First-principles data

Formula  Symmetry  Case  Theory  Remark  Result
tetragonal nickel gallium silicide Ni₂GaSi  P4/mmm  -  r²SCAN  -  mean Bader basin volume (Ni) 11.5 Å³; mean Bader basin volume (Ga) 12.4 Å³; mean Bader basin volume (Si) 10.2 Å³
monoclinic titanium vanadium carbide Ti₂V₂C₃  C2/m  -  r²SCAN  -  interband ε2 (0.5 eV) 42; interband ε2 (0.75 eV) 39; interband ε2 (1 eV) 31; interband ε2 (1.25 eV) 28; interband ε2 (1.5 eV) 25; interband ε2 (2 eV) 18
cubic scandium sesquioxide  -  N at the O position paired with Si at the Sc position  HSE06  N_O–Si_Sc(+6) may not be converged; the host may rearrange around N_O–Si_Sc(+6)  binding energy (positive if they attract) (Fermi level at the host's own trapped hole's level) 0.98 eV
monoclinic ZrSi₂O₆  C2/c  P at the Si position  r²SCAN with HSE06 band edges  further charges may be stable  transition level above valence band (+1/0) 5.03 eV; transition level below conduction band (+1/0) 1.75 eV
tetragonal SrMnSi₄O₁₀  P4/ncc  -  r²SCAN+U  -  energy above hull 27 meV/atom; density 3.11 g/cm³
Ba4Ir6O19  I23  -  r²SCAN  -  mean Bader basin volume (Ba) 24.6 Å³; mean Bader basin volume (Ir) 11.2 Å³; mean Bader basin volume (O) 13.1 Å³
rhombohedral scandium(II) oxide  R3̄m  -  r²SCAN  -  unscreened plasma energy of free electrons 1.72 eV; least unscreened plasma energy over polarisations 0.70 eV; lowest plasmon 3.39 eV; width of clear window above plasmon 0.77 eV; plasmonic quality −ε1/ε2 at 633 nm 0.25; sunlight absorbed by an opaque piece 59 %
NbMo2Cr  F-43m  -  r²SCAN  -  reflectance (450 nm) 60 %; reflectance (550 nm) 61 %; reflectance (633 nm) 64 %; reflectance (650 nm) 64 %
monoclinic bismuth indium sulfide Bi₃In₅S₁₂  C2/m  S self-interstitial  r²SCAN with HSE06 band edges  further charges may be stable  zero phonon line (electron capture at charge +1) 1.16 eV; relaxation energy (electron capture at charge +1) 0.25 eV; mean phonon energy (electron capture at charge +1) 23 meV; lower bound on the Huang Rhys factor (electron capture at charge +1) 10.8; classical barrier to nonradiative capture (electron capture at charge +1) 0.81 eV; emission peak if radiative (electron capture at charge +1) 0.90 eV
WO(P2O7)  C2/m  C on O's site, site 8j at 0.11 0.26 0.11  r²SCAN+rVV10 with HSE06 band edges  further charges may be stable  zero phonon line (hole capture at charge +1) 2.22 eV; relaxation energy (hole capture at charge +1) 1.80 eV; mean phonon energy (hole capture at charge +1) 61 meV; classical barrier to nonradiative capture (hole capture at charge +1) 0.02 eV
orthorhombic V-Fe-Ni-Rh compound VFeNiRh  Pmmm  -  r²SCAN  -  shear modulus 114 GPa; Young's modulus 287 GPa; Poisson ratio 0.26; density 9.03 g/cm³; hydrostatic bulk modulus 202 GPa; universal anisotropy index 0.83
monoclinic cesium thallium silver bromide CsTlAgBr₆  C2  -  r²SCAN+rVV10  -  calculated least direct gap 0.57 eV; calculated band gap with spin-orbit coupling 0.46 eV
rhombohedral Te₃Se₃  R3̄  -  r²SCAN+rVV10  -  bulk modulus 16 GPa
Co3FeS8  R-3  -  r²SCAN  -  nearest neighbours (S–S) 2.09 Å; nearest neighbours (Fe–S) 2.27 Å; nearest neighbours (Co–S) 2.31 Å
monoclinic barium silver selenide BaAg₂Se₂  C2/c  -  r²SCAN+rVV10  -  bulk over shear modulus 3.83; longitudinal sound speed 3.10 km/s; transverse sound speed 1.37 km/s; mean sound speed 1.54 km/s; Debye temperature 151 K; minimum lattice thermal conductivity 0.35 W/(m K)
monoclinic titanium triselenide  P2₁/m  n-type carriers  r²SCAN + spin-orbit coupling  The undoped crystal's own electrons and holes change the coefficient by 10 μV/K or more up to 10¹⁹ per cm³ at 300 K, up to 10²⁰ at 600 K and up to 10²⁰ at 900 K, and the second set's often at heavier doping and lower temperature too. Those values hang on the gap, and on giving electrons and holes the same relaxation time. r2SCAN usually makes a gap too narrow. HSE06 gives these bands a gap of 0.46 eV  Seebeck coefficient at 900 K (doping 1e+18 per cm³) -121 μV/K; Seebeck coefficient at 900 K (doping 1e+19 per cm³) -129 μV/K; Seebeck coefficient at 900 K (doping 1e+20 per cm³) -188 μV/K; Seebeck coefficient at 900 K (doping 1e+21 per cm³) -160 μV/K